Computed values

formula, symmetry, case, theory, remark, result, observed
AgSnGaF₆, No. 149, -, PET-MAD-S 1.6 (machine-learned potential), -, elastic stiffness constant C11 91.25 GPa; elastic stiffness constant C12 94.06 GPa; elastic stiffness constant C13 51.69 GPa; elastic stiffness constant C33 58.31 GPa; elastic stiffness constant C44 20.18 GPa, -
zincblende MgSe, No. 216, -, "PBEsol, with HSE06's band energies", -, "acoustic scattering fraction of the p-type resistivity ρac/ρ (nearest 5%) 25 %; momentum relaxation time τm for holes 13 fs; hole mobility along the highest-mobility axis (full matrix elements) 17 cm²/Vs; magnitude of the Seebeck coefficient at a hole concentration of 10¹⁸ cm⁻³ in that model 540 μV/K; hole density-of-states effective mass (HSE06 bands) 2.11 m_0; weighted hole mobility μw,h 52 cm²/Vs", -
Mg₂Ga₂Se₅, No. 164, -, HSE06 + SOC, -, "thermopower S (undoped, a direction, 900 K) -548 μV/K; Sc (undoped, 900 K) -739 μV/K", -
V₃PtN, No. 47, -, r2SCAN, -, N_3d(EF) of V in states/(eV·V atom) 0.69; N_5d(EF) of Pt in states/(eV·Pt atom) 0.16; N_2p(EF) of N in states/(eV·N atom) 0.061, -
Ti₂CuSi₄, No. 63, -, r2SCAN, -, ρ_calc 4.65 g/cc; energy above the lowest-energy combination of other phases -6 meV atom⁻¹; cohesive energy (E_coh) 5.05 eV per atom; DOS at EF 0.31 per eV per atom, -
Ni(OH)2, Cm, -, r²SCAN+U, -, enthalpy of formation -1.17 eV per atom, "Ni(OH)2 (C6 type, P-3m1): formation enthalpy -128.6 kcal/mol (298 K)"
HfTi₂Zn₃, No. 123, -, PET-OMat-S (machine-learned potential), -, K0 112 GPa, -
rocksalt BaSe, No. 225, -, r²SCAN+rVV10, -, conduction-band effective mass 0.42 m_0, -
La₃In₂Al₄, No. 12, -, r2SCAN, -, interband part of Im ε(ω) at a photon energy of 0.5 eV 13; interband part of Im ε(ω) at a photon energy of 0.75 eV 11; interband part of Im ε(ω) at a photon energy of 1 eV 16; interband part of Im ε(ω) at a photon energy of 1.25 eV 22; interband part of Im ε(ω) at a photon energy of 1.5 eV 22; interband part of Im ε(ω) at a photon energy of 2 eV 16, -
4H-Ge, P63/mmc, "As on Ge's site, site 4f at 1/3 2/3 0.16, in the growth that favours it most", r²SCAN with HSE06 band edges, -, charge-state +1 formation energy (EF at the VB maximum) 0.29 eV; charge-state 0 formation energy (EF at the VB maximum) 0.86 eV; charge-state -1 formation energy (EF at the VB maximum) 2.06 eV, -
SrGeIrO₆, No. 163, -, r2SCAN, -, DOS effective mass md* of the conduction band 2.5 m_0; electron effective density of states (Nc) at 300 K 1e+20 cm⁻³; energy of the next same-spin conduction band above the lowest conduction band 0.00 eV; hole mass 4.5 m_0; mdh* 5.2 m_0; hole effective density of states (Nv) at 300 K 3e+20 cm⁻³, -
MoAu₃, No. 194, -, r2SCAN, -, electronic density of states near the Fermi level (within about 0.2 eV) 0.929 states/eV per atom, -
V3PdN, Cmcm, -, r2SCAN, -, dNN(V–N) 1.94 Å; dNN(V–Pd) 2.62 Å, -
Y₃Ag₃Al₈, No. 71, -, r2SCAN, -, dNN(Ag–Al) 2.60 Å; smallest aluminum–aluminum separation d_min 2.60 Å; dNN(Y–Al) 3.10 Å, -
Ge₄Re₃Te₃, No. 229, -, HSE06, -, theoretical Eg (direct) 1.14 eV, -
Cu2Ga2Se3S, C2, -, r2SCAN, -, K0 74 GPa, -
AlSb, No. 216, -, r²SCAN+rVV10, -, relative energy of the rock-salt structure 272 meV atom⁻¹, -
InSiS3, P-31m, -, HSE06, -, clamped-ion dielectric permittivity ε(∞) 5.98; refractive index 2.44; n_max − n_min 0.462; reflectivity below the band gap 0.176; clamped-ion polarisability 16.3 Å³ per formula unit, -
CaPb4Se5, R-3m, -, r²SCAN+rVV10, -, "r2SCAN-BTE phonon thermal conductivity at 300 K, maximised over all directions 1.11 W/m·K", -
RhPdCuSn, No. 216, -, r2SCAN, -, mean net atomic charge of Rh from Bader analysis -0.55 e; mean net atomic charge of Pd from Bader analysis -0.45 e; mean net atomic charge of Cu from Bader analysis 0.22 e; mean net atomic charge of Sn from Bader analysis 0.78 e, -
In₃SbS₆, No. 11, -, r²SCAN+rVV10, -, energy above hull (E_hull) 32 meV atom⁻¹; cohesive energy (E_coh) 3.55 eV per atom; ρ_calc 4.76 g/cc; ΔEf with SOC -0.629 eV per atom, -
CaYCuTeSe2, Cmcm, self-trapped hole, r²SCAN+rVV10, no self-trapped carrier was found, self-trapping energy EST 0.00 eV, -
Y8Ge5Se, I-4, -, r2SCAN, -, second-order elastic constant C11 131 GPa; second-order elastic constant C12 48.2 GPa; second-order elastic constant C13 37.4 GPa; second-order elastic constant C33 131 GPa; second-order elastic constant C44 31.1 GPa; second-order elastic constant C66 30.6 GPa, -
K₄(H₆TeO₆)(P₄O₁₂)·2H₂O, No. 15, "(111̄) facet, top layer HO (out of KHO), then a half-occupied layer of H, O, H (out of HOP), HO (out of HO₃), O (out of KH₂O), TeO (out of TeO₂), KH₂ (out of KH₂O), HO₃, OP (out of HOP) and O, from the bulk band edges", r2SCAN, -, E_vac − E_CBM 2.46 eV, -